Calculated properties

Ta4Mo5 in I4/mmm was studied in r2SCAN meta-GGA, where its main component Vzz of the EFG tensor at Ta equals -3.41 ×10²¹ V/m², its (Vxx − Vyy)/Vzz at the Ta site equals 0.61, its magnitude of e²qQ/h at the Ta site equals 262 MHz and its highest-frequency Ta NQR line equals 53.8 MHz.
ordered Y3PtTe1.5Se0.5 in C2/m was studied in r²SCAN+rVV10, where its main component Vzz of the EFG tensor at Se equals 2.22 ×10²¹ V/m² and its (Vxx − Vyy)/Vzz at the Se site equals 0.15.